rhombohedral perovskite LaCuO₃, +2% [112̄0] uniaxial strain, lateral dimensions fixed by r²SCAN (remark: doubtful: two programs disagree under PBEsol) => maximum first-shell bond length around lanthanum 2.784 Å